DFT results

With HSEsol, we obtain for K3TeO4F in P-43m, cubic a computed band gap Eg of 5.06 eV.
Calculations on SrPb5Te6 in C2/m, monoclinic with PBEsol yield a computed band gap Eg of 0.99 eV.
Calculations on SrTlClBr2 in P21/m, monoclinic with evGW@r²SCAN yield a computed band gap Eg of 6.00 eV.
With HSE06, we obtain for Sb3O4F in P21/c, monoclinic a computed band gap Eg of 2.69 eV.
Calculations on Ca4MgAl10C10 in C2/m with r²SCANh yield a computed band gap Eg of 1.89 eV.
Calculations on ZnSiP in C2/m, monoclinic with HSE06 yield a computed band gap Eg of 0.37 eV.
With HSE06, we obtain for AcSiS3 in P21/c, monoclinic a computed band gap Eg of 3.65 eV.
Calculations on LaAgO in P4/nmm, tetragonal with HSE06 yield a computed band gap Eg of 0.00 eV.